First-principles data

We ran r²SCAN on CaIrIn2 intermetallic (Pnma, #62) and found that its cell volume V (32 atoms) is 717.8 Å³. We ran r²SCAN on DyRuSi (Pnma) and found that its unit cell volume (12 atoms) is 212.4 Å³. When ordered In0.5Ga0.5SbO4 (P-1, #2) is calculated with MACE-MPA-0 (machine-learned potential), the cell volume (12 atoms) is 143.3 Å³. We ran HSE on Y2OsNiGe4 (Amm2) and found that its conventional cell volume (Z = 2) is 295.6 Å³. When ZrTiSnSe6 (P3m1) is calculated with r²SCAN+D3(BJ), the unit-cell volume is 221.6 Å³ and the number of atoms in the cell is 9. When Bi2Ga5AsSb2 (I-4m2, #119) is calculated with revTPSS, the conventional cell volume is 574.9 Å³ and the number of formula units Z is 2. We ran PET-OMat-S (machine-learned potential) on α-Ti (P63/mmc) and found that its unit cell volume is 34.66 Å³, its number of atoms in the cell is 2 and its volume per atom is 17.33 Å³. When La2Zn5Pb intermetallic (Cmcm, #63) is calculated with r²SCAN, the volume of the unit cell (Z = 4) is 703.7 Å³ and the volume per atom is 21.99 Å³. When lead scandium oxide (PbSc2O2) (I4/mmm, #139) is calculated with r²SCAN, the volume of the conventional unit cell is 174.6 Å³ and the number of atoms in the cell is 10. We ran PET-OMat-S+D3(BJ) (machine-learned potential) on Li2AsPS6 (Cm, #8) and found that its cell volume V is 395.3 Å³ and its number of formula units Z is 2. When tin lead sulfide (SnPbS2) (Fd-3m, #227) is calculated with GGA-PBE, the unit cell volume is 1700 Å³, the number of atoms in the cell is 64 and the volume per atom is 26.56 Å³. We ran HISS on mercury arsenide (HgAs2) (Pna21, #33) and found that its conventional cell volume (Z = 4) is 321.6 Å³.